formula & symmetry & method & result \\
\hline
Li2PaIrO6 & #148 & DFT-r2SCAN & Bader partial charge averaged over Li sites 0.90 e; Bader partial charge averaged over Pa sites 2.99 e; Bader partial charge averaged over Ir sites 2.12 e; Bader partial charge averaged over O sites -1.15 e \\
Hf2RuSi2 & #71 & DFT-r2SCAN & Bader partial charge averaged over Hf sites 1.54 e; Bader partial charge averaged over Ru sites -1.46 e; Bader partial charge averaged over Si sites -0.81 e \\
HfGeTe4 & #36 & r²SCAN+rVV10 & Bader partial charge averaged over Hf sites 1.74 e; Bader partial charge averaged over Ge sites 0.21 e; Bader partial charge averaged over Te sites -0.49 e \\
Ba2PbUS6 & #12 & r²SCAN+rVV10 & Bader partial charge averaged over Ba sites 1.54 e; Bader partial charge averaged over Pb sites 1.11 e; Bader partial charge averaged over U sites 2.17 e; Bader partial charge averaged over S sites -1.06 e \\
Au3Sn2Bi3 & #63 & r²SCAN+rVV10 & Bader partial charge averaged over Au sites -0.76 e; Bader partial charge averaged over Sn sites 0.63 e; Bader partial charge averaged over Bi sites 0.34 e \\
Mg10Zn3In3 & P-62m & DFT-r2SCAN & Bader partial charge averaged over Mg sites 1.40 e; Bader partial charge averaged over Zn sites -2.07 e; Bader partial charge averaged over In sites -2.54 e \\
Cu2ZrF8 & I222 & r²SCAN+U & Bader partial charge averaged over Cu sites 1.46 e; Bader partial charge averaged over Zr sites 2.91 e; Bader partial charge averaged over F sites -0.73 e \\
K2NiH6 & #225 & DFT-r2SCAN & Bader partial charge averaged over K sites 0.83 e; Bader partial charge averaged over Ni sites 0.39 e; Bader partial charge averaged over H sites -0.34 e \\
BaCoTeO5 & #15 & r²SCAN+U & Bader partial charge averaged over Ba sites 1.63 e; Bader partial charge averaged over Co sites 1.39 e; Bader partial charge averaged over Te sites 3.45 e; Bader partial charge averaged over O sites -1.29 e \\
ScCo3Si2 & #12 & DFT-r2SCAN & Bader partial charge averaged over Sc sites 1.64 e; Bader partial charge averaged over Co sites -0.56 e; Bader partial charge averaged over Si sites 0.02 e \\
ScTiS & #129 & DFT-r2SCAN & Bader partial charge averaged over Sc sites 1.56 e; Bader partial charge averaged over Ti sites -0.07 e; Bader partial charge averaged over S sites -1.49 e \\
HfZrCN & #160 & DFT-r2SCAN & Bader partial charge averaged over Hf sites 2.10 e; Bader partial charge averaged over Zr sites 2.01 e; Bader partial charge averaged over C sites -2.18 e; Bader partial charge averaged over N sites -1.92 e \\
NaPaSe2 & #166 & r²SCAN+rVV10 & Bader partial charge averaged over Na sites 0.86 e; Bader partial charge averaged over Pa sites 1.82 e; Bader partial charge averaged over Se sites -1.34 e \\
Hf2AuC & #166 & DFT-r2SCAN & Bader partial charge averaged over Hf sites 1.81 e; Bader partial charge averaged over Au sites -1.39 e; Bader partial charge averaged over C sites -2.24 e \\
Ni5Cu5Zn2 & #12 & DFT-r2SCAN & Bader partial charge averaged over Ni sites -0.10 e; Bader partial charge averaged over Cu sites 0.00 e; Bader partial charge averaged over Zn sites 0.26 e \\
La2GaSn & #11 & DFT-r2SCAN & Bader partial charge averaged over La sites 1.29 e; Bader partial charge averaged over Ga sites -1.19 e; Bader partial charge averaged over Sn sites -1.38 e \\
Pd5CuAu4 & #123 & DFT-r2SCAN & Bader partial charge averaged over Pd sites 0.00 e; Bader partial charge averaged over Cu sites 0.27 e; Bader partial charge averaged over Au sites -0.07 e \\
Rb3Pm3PaS8 & #166 & r²SCAN+rVV10 & Bader partial charge averaged over Rb sites 0.81 e; Bader partial charge averaged over Pm sites 1.96 e; Bader partial charge averaged over Pa sites 2.23 e; Bader partial charge averaged over S sites -1.32 e \\
Co2Pd3 & #166 & DFT-r2SCAN & Bader partial charge averaged over Co sites 0.19 e; Bader partial charge averaged over Pd sites -0.13 e \\
RbLi2Br3 & #71 & r²SCAN+rVV10 & Bader partial charge averaged over Rb sites 0.85 e; Bader partial charge averaged over Li sites 0.90 e; Bader partial charge averaged over Br sites -0.89 e \\
Co3PtAl4 & #123 & DFT-r2SCAN & Bader partial charge averaged over Co sites -1.99 e; Bader partial charge averaged over Pt sites -2.05 e; Bader partial charge averaged over Al sites 2.00 e \\
UPu2S6 & #71 & DFT-r2SCAN & Bader partial charge averaged over U sites 2.19 e; Bader partial charge averaged over Pu sites 1.97 e; Bader partial charge averaged over S sites -1.02 e \\
Ge2AsS2 & #12 & r²SCAN+rVV10 & Bader partial charge averaged over Ge sites 0.81 e; Bader partial charge averaged over As sites -0.13 e; Bader partial charge averaged over S sites -0.75 e \\
Fe3NiAs8 & #10 & DFT-r2SCAN & Bader partial charge averaged over Fe sites 0.35 e; Bader partial charge averaged over Ni sites 0.13 e; Bader partial charge averaged over As sites -0.15 e \\
Ba2Pd(OH)6 & P21/c & DFT-r2SCAN & Bader partial charge averaged over Ba sites 1.64 e; Bader partial charge averaged over Pd sites 0.84 e; Bader partial charge averaged over O sites -1.26 e; Bader partial charge averaged over H sites 0.58 e \\
BaAu3Al & #71 & DFT-r2SCAN & Bader partial charge averaged over Ba sites 1.40 e; Bader partial charge averaged over Au sites -1.09 e; Bader partial charge averaged over Al sites 1.87 e \\
SrCd5Cl12 & #12 & r²SCAN+rVV10 & Bader partial charge averaged over Sr sites 1.62 e; Bader partial charge averaged over Cd sites 1.21 e; Bader partial charge averaged over Cl sites -0.64 e \\
Zr2Rh5ZnB2 & #127 & DFT-r2SCAN & Bader partial charge averaged over Zr sites 1.77 e; Bader partial charge averaged over Rh sites -0.69 e; Bader partial charge averaged over Zn sites 0.27 e; Bader partial charge averaged over B sites -0.18 e \\
LiCu3MnSe4 & #215 & DFT-r2SCAN & Bader partial charge averaged over Li sites 0.88 e; Bader partial charge averaged over Cu sites 0.44 e; Bader partial charge averaged over Mn sites 1.05 e; Bader partial charge averaged over Se sites -0.82 e \\
BaCu2F6 & C2/m & r²SCAN+U & Bader partial charge averaged over Ba sites 1.77 e; Bader partial charge averaged over Cu sites 1.43 e; Bader partial charge averaged over F sites -0.77 e \\
Ho6CoBi2 & #189 & r²SCAN+rVV10 & Bader partial charge averaged over Ho sites 1.07 e; Bader partial charge averaged over Co sites -2.59 e; Bader partial charge averaged over Bi sites -1.92 e \\
Sc5Ni4Rh & P4/mmm & DFT-r2SCAN & Bader partial charge averaged over Sc sites 1.50 e; Bader partial charge averaged over Ni sites -1.47 e; Bader partial charge averaged over Rh sites -1.63 e \\